Task: estimate the r2SCAN+D4 result for TiSe3 (titanium triselenide) (P21/m, #11).
Answer: volume of the unit cell 175.7 Å³, number of atoms in the cell 8 and volume per atom 21.96 Å³

Task: estimate the WC result for Ti6Ge2Si (P-62m).
Answer: cell volume V (Z = 1) 142.4 Å³

Task: estimate the r2SCAN meta-GGA result for Hf2TiNi (P4mm, #99).
Answer: cell volume V (4 atoms) 70.30 Å³

Q: What does r2SCAN meta-GGA give for NbFeP (Pnma, #62)?
A: The cell volume (12 atoms) is 150.8 Å³ and the volume per atom is 12.57 Å³.

Task: estimate the DFT (PBE) result for SrMgTe4 (P21/c).
Answer: unit-cell volume (Z = 2) 419.9 Å³

Q: What does PET-OMat-S (machine-learned potential) give for Heusler FeCo2In (Fm-3m, #225)?
A: The cell volume (Z = 4) is 213.0 Å³.

Q: What does r2SCAN meta-GGA give for NbNi2Cu (I4/mmm)?
A: The unit cell volume (8 atoms) is 99.32 Å³.

Task: estimate the r2SCAN meta-GGA result for OsSi2 (osmium disilicide) (C2/m, #12).
Answer: unit cell volume 169.7 Å³ and number of atoms in the cell 12

Task: estimate the PET-OMat-S (machine-learned potential) result for In2B2N3Sb (Imm2, #44).
Answer: unit-cell volume (Z = 2) 308.3 Å³ and volume per atom 19.27 Å³

Q: What does B3LYP give for CsBiGeS4 (P21/c, #14)?
A: The cell volume is 946.7 Å³, the number of formula units Z is 4 and the volume per atom is 33.81 Å³.

Q: What does SevenNet-0+D3(BJ) (machine-learned potential) give for Al2SnI6 (R3, #146)?
A: The conventional cell volume (hexagonal axes) is 1089 Å³ and the number of formula units Z is 3.

Task: estimate the MS0 result for MgCdGe (F-43m).
Answer: unit cell volume 263.6 Å³, number of atoms in the cell 12 and volume per atom 21.97 Å³

Task: estimate the SevenNet-0 (machine-learned potential) result for Mo2WCo5Ni4 (Pmm2, #25).
Answer: conventional cell volume (12 atoms) 141.1 Å³ and volume per atom 11.76 Å³

Q: What does DFT-LDA give for HfTaNb (Imma, #74)?
A: The volume of the unit cell is 226.1 Å³ and the number of atoms in the cell is 12.

Q: What does DFT (PBEsol) give for monoclinic KO3Cl (P21/m)?
A: The conventional cell volume is 171.9 Å³, the number of formula units Z is 2 and the volume per atom is 17.19 Å³.

Q: What does r2SCAN+rVV10 give for ZnMn2Te4 (Fd-3m, #227)?
A: The conventional cell volume (Z = 8) is 1506 Å³.

Task: estimate the r2SCAN meta-GGA result for ScF3 (scandium fluoride) (P-3m1, #164).
Answer: unit-cell volume (Z = 1) 48.03 Å³ and volume per atom 12.01 Å³

Task: estimate the LAK result for RbNaZn2P2 (P-3m1, #164).
Answer: volume of the unit cell 140.2 Å³, number of formula units Z 1 and volume per atom 23.36 Å³

Q: What does DFT (PBEsol) give for KAg2PCl6 (R3, #146)?
A: The unit cell volume (hexagonal axes) is 809.2 Å³ and the number of formula units Z is 3.

Task: estimate the HSE06+D3 result for SeS (P3221).
Answer: unit-cell volume 148.6 Å³, number of formula units Z 3 and volume per atom 24.76 Å³

Q: What does PET-OMat-S+D3(BJ) (machine-learned potential) give for K3RbAg2Bi2 (Pm, #6)?
A: The conventional cell volume is 284.4 Å³ and the number of atoms in the cell is 8.

Q: What does DFT (PBEsol) give for CsKNa2Mg4P4 (I4mm, #107)?
A: The cell volume V (24 atoms) is 595.7 Å³ and the volume per atom is 24.82 Å³.

Q: What does DFT (PBE) give for Ni4CuAl3 (Im-3m, #229)?
A: The cell volume (16 atoms) is 190.4 Å³ and the volume per atom is 11.90 Å³.

Q: What does r2SCAN meta-GGA give for BaSrY2F10 (C2/m, #12)?
A: The unit cell volume is 573.8 Å³ and the number of atoms in the cell is 28.

Q: What does MACE-MPA-0 (machine-learned potential) give for GeSiO4 (P21)?
A: The unit cell volume (12 atoms) is 197.9 Å³.

Task: estimate the r2SCAN meta-GGA result for Mn3Fe3GeAs2 (P-62m, #189).
Answer: cell volume (9 atoms) 128.1 Å³

Q: What does r2SCANh give for K2ZrAs2O6 (R-3m, #166)?
A: The conventional cell volume (hexagonal axes, Z = 3) is 515.8 Å³.

Task: estimate the TM result for TaBiO5 (C2/c, #15).
Answer: volume of the unit cell 466.1 Å³ and number of formula units Z 4

Q: What does r2SCAN meta-GGA give for Co3Ni2Pt (C2, #5)?
A: The cell volume (24 atoms) is 277.2 Å³ and the volume per atom is 11.55 Å³.

Q: What does r2SCAN meta-GGA give for La3Co3In (Cmcm, #63)?
A: The volume of the unit cell is 647.9 Å³ and the number of atoms in the cell is 28.

Q: What does r2SCAN+D4 give for Zn2Si2PAs3 (C2, #5)?
A: The conventional cell volume (16 atoms) is 328.9 Å³.

Q: What does r2SCAN meta-GGA give for Ba2In7Ge (P-4m2, #115)?
A: The cell volume (10 atoms) is 296.8 Å³.